AgLaF$_4$ (#123) / r²SCAN / entropy at 298.15 K: 189.30 J/(mol K)
SrMg$_2$SbBi (#156) / PBEsol / entropy at 298.15 K: 198.90 J/(mol K)
ordered GaP$_{0.25}$As$_{0.5}$Sb$_{0.25}$ (#160) / PBEsol / entropy at 298.15 K: 65.58 J/(mol K)
BAlN2 (R3m) / PET-OMAD-S (machine-learned potential) / entropy at 298.15 K: 29.920 J/(mol K)
D022-TiGa$_3$ (#139) / PET-OMAD-S (machine-learned potential) / entropy at 298.15 K: 132.24 J/(mol K)
hexagonal WN (#187) / PET-OMAD-S (machine-learned potential) / entropy at 298.15 K: 46.52 J/(mol K)
PbMgSeTe (R3m) / PET-OMAD-S (machine-learned potential) / entropy at 298.15 K: 180.48 J/(mol K)
hcp Mn (P63/mmc) / PBEsol / entropy at 298.15 K: 28.30 J/(mol K); vs observed: Mn (α, I-43m): standard entropy = 31.8 J/(mol K)
Ba3S2Se (P-3m1) / PET-OMAD-S (machine-learned potential) / entropy at 298.15 K: 255.48 J/(mol K)
hexagonal close-packed Pb, initial space group C2/m / PBEsol / entropy at 298.15 K: 63.15 J/(mol K); vs observed: Pb (fcc, Fm-3m): standard entropy = 15.51 cal/(mol K) (298 K)
α-NaCoO$_2$ / PBEsol / entropy at 298.15 K: 60.56 J/(mol K)
hexagonal Na3Sb (P63/mmc) / PBEsol / entropy at 298.15 K: 169.92 J/(mol K); vs observed: standard entropy = 176.2 J/(mol K) (298 K)
CuAg (#187) / PBEsol / entropy at 298.15 K: 78.28 J/(mol K)
InPO$_4$ (#141) / r²SCAN / entropy at 298.15 K: 97.02 J/(mol K)
WC-type MoN / PET-OMAD-S (machine-learned potential) / entropy at 298.15 K: 37.90 J/(mol K)
ordered SrS$_{0.5}$Te$_{0.5}$ (#166) / r²SCAN / entropy at 298.15 K: 79.90 J/(mol K)